HfMoO4 [I41/amd, tetragonal] was studied in r²SCAN+U, where its B/G ratio equals 1.91, its compressional wave velocity equals 7.25 km s⁻¹, its shear wave velocity equals 4.02 km s⁻¹, its mean acoustic wave velocity equals 4.48 km s⁻¹, its Θ_D equals 610 K and its minimum phonon thermal conductivity equals 1.8 W m-1 K-1.
Sr4La2Sb3O2 [I4/mmm, tetragonal] was studied in r²SCAN+rVV10 (remark: metallic, and in good metals electrons carry most of the heat), where its B/G ratio equals 1.74, its compressional wave velocity equals 4.15 km s⁻¹, its shear wave velocity equals 2.36 km s⁻¹, its mean acoustic wave velocity equals 2.63 km s⁻¹, its Θ_D equals 255 K and its minimum phonon thermal conductivity equals 0.52 W m-1 K-1.
CrRuAs2 [Pmn21, orthorhombic] was studied in r²SCAN (remark: metallic, and in good metals electrons carry most of the heat), where its B/G ratio equals 1.79, its compressional wave velocity equals 5.49 km s⁻¹, its shear wave velocity equals 3.10 km s⁻¹, its mean acoustic wave velocity equals 3.45 km s⁻¹, its Θ_D equals 412 K and its minimum phonon thermal conductivity equals 1.0 W m-1 K-1.
Within r²SCAN+rVV10, Ag2InGeSe4 [Pmn21, orthorhombic] (remark: metallic, and in good metals electrons carry most of the heat) is found to have a B/G ratio of 3.88, a compressional wave velocity of 3.40 km s⁻¹, a shear wave velocity of 1.49 km s⁻¹, a mean acoustic wave velocity of 1.68 km s⁻¹, a Θ_D of 168 K and a minimum phonon thermal conductivity of 0.40 W m-1 K-1.
Pd4AgAl [P4/mmm, tetragonal] was studied in r²SCAN (remark: metallic, and in good metals electrons carry most of the heat), where its B/G ratio equals 3.05, its compressional wave velocity equals 4.71 km s⁻¹, its shear wave velocity equals 2.25 km s⁻¹, its mean acoustic wave velocity equals 2.53 km s⁻¹, its Θ_D equals 306 K and its minimum phonon thermal conductivity equals 0.84 W m-1 K-1.
CrCoIr6 [P4/mmm] was studied in r²SCAN (remark: metallic, and in good metals electrons carry most of the heat), where its B/G ratio equals 1.58, its compressional wave velocity equals 5.47 km s⁻¹, its shear wave velocity equals 3.20 km s⁻¹, its mean acoustic wave velocity equals 3.55 km s⁻¹, its Θ_D equals 442 K and its minimum phonon thermal conductivity equals 1.2 W m-1 K-1.
Within r²SCAN+U, ZnMn2GaO6 [P1, triclinic] is found to have a B/G ratio of 2.42, a compressional wave velocity of 7.35 km s⁻¹, a shear wave velocity of 3.79 km s⁻¹, a mean acoustic wave velocity of 4.25 km s⁻¹, a Θ_D of 590 K and a minimum phonon thermal conductivity of 1.8 W m-1 K-1.
La2FeC [Immm, orthorhombic] was studied in r²SCAN+rVV10 (remark: metallic, and in good metals electrons carry most of the heat), where its B/G ratio equals 2.12, its compressional wave velocity equals 3.59 km s⁻¹, its shear wave velocity equals 1.93 km s⁻¹, its mean acoustic wave velocity equals 2.15 km s⁻¹, its Θ_D equals 218 K and its minimum phonon thermal conductivity equals 0.48 W m-1 K-1.